HSE06 predicts that a substitutionally disordered alloy of Cu₂Cd₀.₇₅Zn₀.₂₅GeS₄ in Pmn2₁, No. 31 has a calculated band gap in the presence of spin-orbit coupling of 1.69 eV and a calculated bowing constant of the band gap of 0.00 eV. HSE06 gives a substitutionally disordered alloy of Ca₄Bi₁.₄₆₇P₀.₅₃₃O in I4/mmm, No. 139 a calculated band gap in the presence of spin-orbit coupling of 1.14 eV, a calculated direct band gap of 1.82 eV, a calculated bowing constant of the band gap of 0.11 eV and a bowing parameter b (with SOC) of 0.38 eV. HSE06 predicts that monoclinic ordered Y₃PTe₁.₅S₀.₅ in C2/m, No. 12 has a calculated band gap in the presence of spin-orbit coupling of 0.00 eV. r²SCAN gives Pd2PtIn in Pmmn a calculated band gap in the presence of spin-orbit coupling of 0.00 eV.